Simulation summary

hexagonal InTa<sub>2</sub>Se<sub>4</sub> [P-6m2]
functional: r²SCAN
conventional cell volume (Z = 1): 165.8 Å³